r2SCAN+rVV10 predicts that BiCa2LiSe4 (No. 10) has an electron band mass of 0.31 m0.

PBEsol+D4 gives In2SSe2 (No. 44) an electron band mass of 0.10 m0.

r2SCAN+rVV10 gives BiCaCuSe3 (No. 11) an electron band mass of 0.38 m0.

rVV10 predicts that C8H6N2O2S4 (No. 2) has an electron band mass of 0.93 m0.

r2SCAN+rVV10 predicts that Cs3Np2Se6Tl (No. 12) has an electron band mass of 14.00 m0.

r²SCAN predicts that As5In6P (No. 157) (remark: doubtful: the gap is so narrow that the bands may be inverted) has an electron band mass of 0.02 m0.

r2SCAN+U+rVV10 gives Cl6FeGa (No. 8) an electron band mass of 48.00 m0.

r2SCAN+rVV10 gives C10H11NO8Zn (No. 4) an electron band mass of 2.40 m0.

r²SCAN predicts that Gd2O6Se (No. 121) has an electron band mass of 0.76 m0.

r2SCAN+rVV10 gives K2Se3Sn (No. 2) an electron band mass of 0.47 m0.

r2SCAN+rVV10 predicts that AuCsTe3Th (No. 63) has an electron band mass of 1.20 m0.

r2SCAN+rVV10 gives Ba2Hf3S8 (C2/m) an electron band mass of 0.85 m0.